DFT results

crystal	symmetry	case	functional	remark	result
BeCd2O3	Cmc21	oxygen vacancy defect (VO), site 4a at 0 0.41 0.16	DD-RSH-CAM	further charges may be stable	ε(2+/1+) − Ev 2.50 eV; Ec − ε(2+/1+) 0.60 eV; ε(1+/0) − Ev 2.65 eV; Ec − ε(1+/0) 0.45 eV
wurtzite ZnO	-	copper interstitial (Cu(i))	DD-RSH-CAM	-	ε(2+/1+) − Ev 2.73 eV; Ec − ε(2+/1+) 1.19 eV; ε(1+/0) − Ev 3.89 eV; Ec − ε(1+/0) 0.03 eV
monoclinic ZrO2	P21/c	Ca on Zr's site next to La on Zr's site	HSE06	the host may rearrange around Ca_Zr–La_Zr(-1)	ε(1-/3-) − Ev 1.73 eV; Ec − ε(1-/3-) 3.48 eV
ErPO4	I41/amd	C on O's site	r2SCAN with HSE06 band edges	further charges may be stable; 4f levels left out	ε(1-/2-) − Ev 5.28 eV; Ec − ε(1-/2-) 2.80 eV
Ca4(CN2)N2	Pnma	interstitial Ca	HSE06	further charges may be stable	ε(2+/0) − Ev 1.56 eV; Ec − ε(2+/0) 1.23 eV
Sr9Cu2Zn4O14	C2/m	Cu on Zn's site, site 4i at 0.4 0 0.46	DD-RSH-CAM	further charges may be stable	ε(0/1-) − Ev 4.13 eV; Ec − ε(0/1-) 0.66 eV
NdBi2O4I	P4/mmm	interstitial H	r2SCAN with HSE06 band edges	4f levels left out	ε(1+/0) − Ev 2.04 eV; Ec − ε(1+/0) 0.00 eV
GaInAg2Se4	I-4	fluorine-for-selenium substitution (FSe)	r2SCAN+rVV10 with HSE06 band edges	-	ε(1+/1-) − Ev 0.88 eV; Ec − ε(1+/1-) 0.30 eV
Pt3Rb2S4	Fmmm	barium-for-rubidium substitution (BaRb)	DD-RSH-CAM	further charges may be stable	ε(1+/0) − Ev 2.60 eV; Ec − ε(1+/0) 0.43 eV
high-temperature GeS2	-	germanium interstitial (Ge(i))	DD-RSH-CAM	-	ε(2+/0) − Ev 2.00 eV; Ec − ε(2+/0) 2.39 eV; ε(0/2-) − Ev 3.76 eV; Ec − ε(0/2-) 0.62 eV
rutile SnO2	P42/mnm	N on O's site next to N on O's site	HSE06	-	ε(1-/2-) − Ev 2.80 eV; Ec − ε(1-/2-) 0.04 eV
LaSeF	P63/mmc	F on Se's site	HSE06	-	ε(1+/0) − Ev 2.61 eV; Ec − ε(1+/0) 0.02 eV
X1 phase Y2SiO5	-	silicon interstitial (Si(i))	r2SCAN with HSE06 band edges	further charges may be stable	ε(4+/2+) − Ev 3.31 eV; Ec − ε(4+/2+) 3.21 eV; ε(2+/2-) − Ev 4.90 eV; Ec − ε(2+/2-) 1.62 eV; ε(2-/3-) − Ev 5.88 eV
2H-AlN	-	scandium-for-aluminum substitution (ScAl)	DD-RSH-CAM	-	ε(1+/0) − Ev 0.41 eV; Ec − ε(1+/0) 6.06 eV; ε(0/1-) − Ev 6.41 eV; Ec − ε(0/1-) 0.06 eV
Sn3Ba4O10	I4/mmm	barium interstitial (Ba(i))	r2SCAN with HSE06 band edges	further charges may be stable	ε(2+/1+) − Ev 3.06 eV; Ec − ε(2+/1+) 0.06 eV; ε(1+/0) − Ev 3.11 eV; Ec − ε(1+/0) 0.01 eV
Bi2CaBa2	Cmc21	bismuth interstitial (Bi(i))	HSE06	further charges may be stable	ε(3+/2+) − Ev 0.02 eV; Ec − ε(3+/2+) 1.34 eV; ε(2+/1+) − Ev 0.04 eV; Ec − ε(2+/1+) 1.32 eV; ε(1+/1-) − Ev 0.71 eV; Ec − ε(1+/1-) 0.66 eV
rutile (TiO2)	-	magnesium interstitial (Mg(i))	HSE06	further charges may be stable	ε(2+/1+) − Ev 3.23 eV; Ec − ε(2+/1+) 0.17 eV
orthorhombic Ca3AsN	-	oxygen-for-nitrogen substitution (ON)	HSE06	further charges may be stable	ε(1+/0) − Ev 1.70 eV; Ec − ε(1+/0) 0.00 eV
ZnMgO2	R-3m	gadolinium-for-zinc substitution (GdZn)	HSE06	4f levels left out	ε(1+/0) − Ev 4.45 eV; Ec − ε(1+/0) 0.02 eV
TiHfO4	P2/c	aluminum-for-titanium substitution (AlTi)	HSE06	further charges may be stable	ε(1+/1-) − Ev 0.99 eV; Ec − ε(1+/1-) 3.84 eV
B-Ta2O5	-	carbon-for-tantalum substitution (CTa)	r2SCAN with HSE06 band edges	-	ε(3+/2+) − Ev 1.17 eV; Ec − ε(3+/2+) 3.53 eV
ZrHfO4	P21	zirconium interstitial (Zr(i))	HSE06	further charges may be stable	ε(1+/0) − Ev 4.11 eV; Ec − ε(1+/0) 1.63 eV
GeSi2O6	C2/c	chlorine-for-oxygen substitution (ClO), site 8f at 0.11 0.12 0.55	HSE06	-	ε(1+/0) − Ev 4.12 eV; Ec − ε(1+/0) 2.51 eV; ε(0/1-) − Ev 4.51 eV; Ec − ε(0/1-) 2.12 eV
Sm3Au3Bi4	I-43d	Au vacancy	r2SCAN+rVV10 with HSE06 band edges	4f levels left out	ε(0/1-) − Ev 0.01 eV; Ec − ε(0/1-) 0.76 eV